O4SnTi (space group #65) by r2SCAN with independent particles and HSE06's gap => Abbe number 23.2, difference in optical absorption threshold between polarizations 0.46 eV, ion-clamped dielectric constant within the independent-particle approximation (IPA) 4.67, maximum theoretical power conversion efficiency (PCE) of a solar absorber layer 500 nm thick 0.1 %, linear absorption coefficient at a wavelength of 589 nm 0.00 per μm